When RbBr (R3m) is calculated with MS0, the unit cell volume (hexagonal axes, 12 atoms) is 505.5 Å³.

We ran PET-OMAD-S (machine-learned potential) on Li₄Al₃GaC₄ (P4̄3m) and found that its unit cell volume (12 atoms) is 118.2 Å³.

When SnGe₂STe₂ (Cm) is calculated with MACE-MPA-0 (machine-learned potential), the unit cell volume is 334.0 Å³, the number of atoms in the cell is 12 and the volume per atom is 27.84 Å³.

We ran r²SCAN on SrRhO₄ (C2/c) and found that its unit cell volume is 358.2 Å³ and its number of formula units Z is 4.

We ran r²SCAN on Gd5O4(SeO3)2Br3 (C2/m) and found that its unit cell volume (40 atoms) is 693.6 Å³.

We ran r2SCAN+rVV10 on MgIn2Br3Cl (Immm) and found that its unit cell volume is 418.3 Å³ and its number of formula units Z is 2.

We ran r²SCAN on A15 Ti₃Hg (Pm3̄n) and found that its unit cell volume (Z = 2) is 138.6 Å³.

We ran r²SCAN on CsHf₆Si₁₀Te₂ (P4̄m2) and found that its unit cell volume is 366.9 Å³ and its number of atoms in the cell is 19.

We ran rev-vdW-DF2 on GaSe (C2/m) and found that its unit cell volume (Z = 4) is 199.1 Å³.

We ran r²SCAN on Ni3Ir (Pmmn) and found that its unit cell volume is 92.96 Å³ and its number of atoms in the cell is 8.

When Cs₂NiSnBr₆ (Fm3̄m) is calculated with r2SCAN+rVV10, the unit cell volume is 1284 Å³, the number of atoms in the cell is 40 and the volume per atom is 32.11 Å³.

We ran GGA-PBEsol on Cs2PdTe2 (Immm) and found that its unit cell volume is 371.5 Å³ and its number of atoms in the cell is 10.

When γ-InSe (R3m) is calculated with PBE+D3(BJ), the unit cell volume (hexagonal axes, 12 atoms) is 351.5 Å³.

We ran PET-MAD-S 1.6 (machine-learned potential) on Ca₂Pd₂Bi (P4/mbm) (remark: doubtful: it relaxed to a cell whose proportions differ from the given one's by over 8%) and found that its unit cell volume (Z = 2) is 233.3 Å³ and its volume per atom is 23.33 Å³.

We ran r2SCAN+rVV10 on ordered CaTe₀.₇₅Se₀.₂₅ (Cmmm) and found that its unit cell volume is 486.2 Å³ and its number of atoms in the cell is 16.

When ordered Hf₀.₅Ti₀.₅N (Pmmn) is calculated with GGA-PBEsol, the unit cell volume is 83.45 Å³, the number of atoms in the cell is 8 and the volume per atom is 10.43 Å³.

When TiNbN₂ (P4/mmm) is calculated with GGA-PBE, the unit cell volume (Z = 1) is 41.25 Å³.

We ran r2SCAN+rVV10 on BaSnTe₂ (P4/mmm) and found that its unit cell volume is 152.0 Å³ and its number of formula units Z is 1.

When Bi₂S₃ (R3̄m) is calculated with r2SCAN+rVV10, the unit cell volume (hexagonal axes, 15 atoms) is 392.6 Å³.

We ran HISS+SOC on La2SnO2 (I4/mmm) and found that its unit cell volume is 238.5 Å³ and its number of formula units Z is 2.

When SrLa₂Pd₉ (R3̄m) is calculated with r²SCAN, the unit cell volume (hexagonal axes, 36 atoms) is 694.1 Å³ and the volume per atom is 19.28 Å³.

When AgSbSO2F6 (P21/c) is calculated with r²SCAN, the unit cell volume (44 atoms) is 672.8 Å³.

When KNaVF₆ (F4̄3m) is calculated with GGA-PBEsol, the unit cell volume is 556.6 Å³, the number of atoms in the cell is 36 and the volume per atom is 15.46 Å³.

When LaPdP (F-43m) is calculated with HSE, the unit cell volume (Z = 4) is 272.9 Å³.

We ran r²SCAN on ScTa2Ru3 (P4/mmm) and found that its unit cell volume (Z = 1) is 95.46 Å³.

When La2Ag3Pd (Pmm2) is calculated with GGA-PBEsol, the unit cell volume is 138.5 Å³ and the number of atoms in the cell is 6.

We ran r²SCAN on Ba₃BiO (Pm3̄m) and found that its unit cell volume (5 atoms) is 161.7 Å³ and its volume per atom is 32.34 Å³.

We ran r²SCAN on BaGaAlSe₄ (P4/nbm) and found that its unit cell volume (14 atoms) is 410.3 Å³.

When Mo2AsP (Pmc21) is calculated with GGA-PBEsol, the unit cell volume is 120.2 Å³, the number of formula units Z is 2 and the volume per atom is 15.03 Å³.

We ran r²SCAN on Nb6InTe (Pm-3) and found that its unit cell volume is 148.0 Å³ and its number of formula units Z is 1.

We ran GFN1-xTB (tight binding) on SnGe9 (Imm2) and found that its unit cell volume is 499.8 Å³ and its number of atoms in the cell is 20.

When HfVPd₂Ni₄Ge₄ (I4mm) is calculated with SevenNet-l3i5 (machine-learned potential), the unit cell volume (24 atoms) is 339.5 Å³ and the volume per atom is 14.15 Å³.